Simulation summary

## MnFeB (Fmmm)
revTPSS results
conventional cell volume: 210.0 Å³
number of atoms in the cell: 24
volume per atom: 8.750 Å³

## TlBiO2 (Pmc2_1)
r2SCAN+rVV10 results
conventional cell volume: 157.1 Å³
number of formula units Z: 2